- orthorhombic CaMgC3 (Pmn21, #31): r2SCAN unit cell volume 145.9 Å³, number of formula units Z 2, volume per atom 14.59 Å³
- rhombohedral Ba12CaAu7 (R-3, #148): r2SCAN unit-cell volume (hexagonal axes, 60 atoms) 2805 Å³
- La2PdAl4Ge2 (I4/mmm): r2SCAN unit cell volume (18 atoms) 378.5 Å³
- orthorhombic HfZr2GeSe8 (Pmm2, #25): MACE-MPA-0 (machine-learned potential) volume of the unit cell 363.9 Å³, number of formula units Z 1, volume per atom 30.33 Å³
- tetragonal Zr4MnPd3 (P4/mmm, #123): BEEF-vdW conventional cell volume (8 atoms) 146.1 Å³, volume per atom 18.26 Å³
- orthorhombic CoAsTe (Pbca, #61): r2SCAN volume of the unit cell (24 atoms) 436.6 Å³, volume per atom 18.19 Å³
- AgPSe2 (C2/m): PBE conventional cell volume (Z = 4) 390.3 Å³
- tetragonal Mg2GeSe4 (I-4, #82): r2SCAN+rVV10 unit cell volume (14 atoms) 360.9 Å³
- triclinic La2Cu3Pd3Al (P1, #1): r2SCAN cell volume V 163.8 Å³, number of atoms in the cell 9
- monoclinic ZrTiTe4 (P2/m, #10): rev-vdW-DF2 conventional cell volume (6 atoms) 169.1 Å³
- tetragonal Pt2Al (I4/mmm, #139): BLYP cell volume 94.83 Å³, number of atoms in the cell 6
- trigonal NbSn2S6 (P-31m, #162): r2SCAN+D3(BJ) cell volume V 202.9 Å³, number of formula units Z 1
- orthorhombic Ta2CoP (Amm2, #38): r2SCAN volume of the unit cell (8 atoms) 113.5 Å³
- orthorhombic TaNb2WTe8 (Imm2, #44): r2SCAN+rVV10 unit cell volume (Z = 2) 648.7 Å³, volume per atom 27.03 Å³
- rock salt rubidium hydride (Fm-3m, #225): PET-OMAD-S (machine-learned potential) unit-cell volume 208.9 Å³, number of atoms in the cell 8
- In2GaAlAs4 (R3m): PET-OMat-S (machine-learned potential) conventional cell volume (hexagonal axes, 24 atoms) 638.6 Å³
- tetragonal zirconium diselenide (P42/nmc, #137): rVV10 volume of the unit cell (6 atoms) 149.2 Å³
- tetragonal In3P2As (I-4m2, #119): PBEsol cell volume 315.1 Å³, number of atoms in the cell 12
- LuTe2 (P-3m1): r2SCAN+rVV10 volume of the conventional unit cell (Z = 1) 98.25 Å³, volume per atom 32.75 Å³
- chalcopyrite MgSnP2: PBE unit cell volume 408.5 Å³, number of formula units Z 4
- trigonal ZnCd5Se6 (P31m, #157): Stillinger-Weber (force field) conventional cell volume (12 atoms) 321.7 Å³, volume per atom 26.81 Å³
- cubic Na3CaLaSe4 (P-43m, #215): PBEsol cell volume (Z = 1) 288.8 Å³, volume per atom 32.09 Å³
- rhombohedral Ag6SiCrO8 (R3, #146): PBE unit cell volume (hexagonal axes) 727.8 Å³, number of atoms in the cell 48, volume per atom 15.16 Å³
- TaZr3Ga2 (Fmm2): r2SCAN unit-cell volume (Z = 4) 462.8 Å³, volume per atom 19.28 Å³